At the r²SCAN level, NbCoIrZn (F-43m) (remark: metallic, and in good metals electrons carry most of the heat) shows a bulk-to-shear modulus ratio of 2.86, a longitudinal speed of sound of 5.16 km s⁻¹, a transverse elastic wave velocity v_t of 2.52 km s⁻¹, an average sound velocity of 2.83 km s⁻¹, a Debye temperature T_D of 348 K and a minimum lattice thermal conductivity of 0.97 W/m·K.